Measured properties

When Fe1.67Ge (partially filled B8_2 type, Fe_I site, Fe_I' and Fe_I'' assumed identical, for Fe, 0 K) is measured, the ordered moment is 1.4 μB.
When CrCl3 (hexagonal, for Cr) is measured, the ordered moment is 2.7 μB.
Researchers measured Cr2As (P4/nmm, Cu2Sb type, site M(I), for Cr) and found that its ordered moment is 0.4 μB.
Researchers measured ZnNMn3 (tetragonal, Mn I and II sites, below 140 K, for Mn) and found that its ordered moment is 1.03 μB.
When Fe0.722Mn0.034Al0.244 (disordered, disordered alloy, for Fe) is measured, the ordered moment is 2 μB.
Researchers measured Co2SiO4 (Pnma, orthorhombic, for Co, 4.2 K) and found that its ordered moment is 3.3 μB.
Researchers measured CeAg2Si2 (for Ce) and found that its ordered moment is 0.93 μB.
Researchers measured Na2IrO3 (C2/m, zigzag order, for Ir) and found that its ordered moment is 0.22 μB.
Researchers measured Cr2S3 (R-3, β, Cr I site, for Cr, 4.2 K) and found that its ordered moment is 1.72 μB.
Researchers measured Ho (P63/mmc, hcp, for Ho) and found that its ordered moment is 10 μB.